Calculated properties

CoCu$_{7}$ [Fm$\bar{3}$m, no. 225], double counting: fixed, bands: r2scan, kelvin: 600 by r²SCAN+DMFT at 600 K with a fixed double counting, paramagnetic -> DMFT gap in the paramagnetic phase 0.0 eV, largest long-time local moment (z component, paramagnetic DMFT) 0.87 μ_B, largest DMFT instantaneous on-site magnetic moment (z component) 1.54 μ_B